DFT (LDA) predicts that RuYCsH₆ in F4̄3m, no. 216 has a volume of the unit cell (36 atoms) of 433.4 Å³.

BEEF-vdW gives C15 Co₂Ta in Fd3̄m, no. 227 a volume of the unit cell (Z = 8) of 307.2 Å³.

PET-MAD-S 1.6 (machine-learned potential) predicts that AlB3P2Sb2 in Cmm2 has a volume of the unit cell of 270.0 Å³ and a number of formula units Z of 2.

DFT-r2SCAN predicts that AuRb₂BrF₈ in Immm, no. 71 has a volume of the unit cell of 411.4 Å³, a number of atoms in the cell of 24 and a volume per atom of 17.14 Å³.

BLYP gives GaIrHfMg in F4̄3m, no. 216 a volume of the unit cell (16 atoms) of 283.6 Å³.

DFT-PBEsol gives In₂ScY₃N₆ in Pmmm, no. 47 a volume of the unit cell (Z = 1) of 159.7 Å³.

DFT-r2SCAN predicts that PbPtLa in P6̄2m, no. 189 has a volume of the unit cell (9 atoms) of 224.7 Å³ and a volume per atom of 24.97 Å³.

PET-OMat-S+D3(BJ) (machine-learned potential) gives SnNiZr half-Heusler a volume of the unit cell (Z = 4) of 223.4 Å³.

DFT-r2SCAN gives Pt₂SrAs₂ in P2₁/c, no. 14 a volume of the unit cell (Z = 4) of 400.4 Å³.

DFT-PBEsol gives Ga₅ZnHf₂ in Cmmm, no. 65 a volume of the unit cell (16 atoms) of 264.1 Å³.

DFT-r2SCAN predicts that In₃Zr₅ in Cmmm, no. 65 has a volume of the unit cell of 356.3 Å³, a number of atoms in the cell of 16 and a volume per atom of 22.27 Å³.

DFT (LDA) predicts that BaZn in Pm-3m has a volume of the unit cell (Z = 1) of 54.75 Å³ and a volume per atom of 27.38 Å³.

r²SCAN+rVV10 gives MnNaF₄ in P2₁/c, no. 14 a volume of the unit cell of 150.8 Å³ and a number of atoms in the cell of 12.

DFT-PBEsol gives SrSn2P2 in P-3m1 a volume of the unit cell (5 atoms) of 130.8 Å³.

DFT-PBEsol gives SnZnSb₂ in Fdd2, no. 43 a volume of the unit cell of 995.0 Å³ and a number of formula units Z of 8.

HSEsol predicts that CdNa₂SiS₄ in I4̄2m, no. 121 has a volume of the unit cell (16 atoms) of 324.0 Å³ and a volume per atom of 20.25 Å³.

r²SCAN+SOC predicts that Ga₂ZnAuSr in I4̄m2, no. 119 has a volume of the unit cell (Z = 2) of 207.0 Å³.

EAM (force field) gives Pt8Zr in I4/mmm a volume of the unit cell (Z = 2) of 287.7 Å³.

DFT-r2SCAN gives PdRhSb₄ in P2₁/c, no. 14 a volume of the unit cell of 272.0 Å³ and a number of atoms in the cell of 12.

PET-MAD-S 1.6 (machine-learned potential) gives Sr4HfPbO8 in P2/m a volume of the unit cell (14 atoms) of 213.6 Å³.

SevenNet-0 (machine-learned potential) gives Al₃Mn₂Ir in P4/mmm, no. 123 a volume of the unit cell (6 atoms) of 78.67 Å³.

r²SCAN+rVV10 gives Lu₂CaTe₄ in P2/m, no. 10 a volume of the unit cell of 230.4 Å³ and a number of formula units Z of 1.

rev-vdW-DF2 gives MnPS₃ in C2/m, no. 12 (remark: not the ground state) a volume of the unit cell of 401.8 Å³ and a number of formula units Z of 4.

DFT (LDA) gives PbSiCTe in R3m a volume of the unit cell (hexagonal axes) of 310.5 Å³, a number of formula units Z of 3 and a volume per atom of 25.88 Å³.